DFT results

With r2SCAN+rVV10, we obtain for CsYS2 [P6_3/mmc, #194] a mass density of 4.15 g/cm3, an energy relative to competing phases of -112 meV/atom and a cohesive energy E_c of 5.00 eV atom⁻¹.